Computed values

Ti2NbMoN4 (P-6m2) by DFT-r2SCAN -> average volume per atom 10.1 A^3/atom
O1-CoO2 (P-3m1) by r2SCAN+U -> ρ 4.80 g/cm³
Na₃MoN₃ (Cc) by DFT-r2SCAN -> incompressibility 58 GPa
YIr2Al10 (Cmcm) by DFT-r2SCAN -> Y 4d electron count per atom (filled states) 2.3, yttrium 4d band centre (filled states only, Fermi level at zero) -2.92 eV, Ir 5d electron count per atom (filled states) 8.2, iridium 5d band centre (filled states only, Fermi level at zero) -4.17 eV, Al 3p electron count per atom (filled states) 2.2, aluminum 3p band centre (filled states only, Fermi level at zero) -4.64 eV